DFT results

crystal, space group, functional, max. atomic moment [μ_B], magnetisation μ_0M [T], FM stabilisation energy against the most favourable competing order [meV per magnetic atom]
Fe4YBaO7, "P2_1, #4", r2SCAN+U, 3.71, 0.06, -65